Within PBEsol, Cd_Na (site 1 of 2) in IrLiNa2Cl6 (space group R3, No. 146) (1 in 8) is found to have a total magnetic moment per cell of 1 μB and a highest spin moment of any atom of 0.253 μB.

Within r2SCAN, Ga_Cd in CdCs3Cl5 (space group I4/mcm, No. 140) (1 in 4) is found to have a total magnetic moment per cell of 1 μB and a highest spin moment of any atom of 0.330 μB.